First-principles data

crystal, functional, result
Fm-3m NaBr(100) on P63/mmc BN(0001), r²SCAN+rVV10 with HSE06 band edges, hole barrier from NaBr into BN -0.0545 eV; electron barrier from BN into NaBr -0.234 eV
cubic RbI (100) on top of tetragonal Ga2AsP (100) [zincblende (110)], r²SCAN+rVV10 with HSE06 band edges, hole barrier from RbI into Ga2AsP -1.26 eV; electron barrier from Ga2AsP into RbI 1.58 eV
Cmc21 K2S3(010) on I4/mmm CaO2(001), r²SCAN+rVV10 with HSE06 band edges, hole barrier from K2S3 into CaO2 1.83 eV
tetragonal Ba2PbO4 (001) on top of cubic K2SnCl6 (100), r²SCAN+rVV10 with HSE06 band edges, hole barrier from Ba2PbO4 into K2SnCl6 2.36 eV; electron barrier from K2SnCl6 into Ba2PbO4 1.08 eV